formula & space group & method & harmonic heat capacity at 298 K by a learned potential [J/(mol K)] \\
\hline
TaReB & Pmma & a learned potential, harmonic, at constant volume, on a structure that the potential relaxed and DFT didn't & 62.1 \\